First-principles data

r2SCAN+rVV10 predicts that Ca₂CrP₃ in P-1, #2 has a unit cell volume (Z = 2) of 241.5 Å³. r2SCAN predicts that Sr₂As₂O₇ in C2/m, #12 has a cell volume of 357.1 Å³ and a number of atoms in the cell of 22.